Computed values

Q: What does DFT-r2SCAN give for Li6Mn2O5 [P-1, #2]?
A: The cell volume (13 atoms) is 129.1 Å³.